{"compound": "cubic BaSrCaFeSe6", "space_group": "F-43m, #216", "method": "vdW-DF-cx", "remark": "another spin order may be lower", "net magnetic moment [μB/formula unit]": 2.60}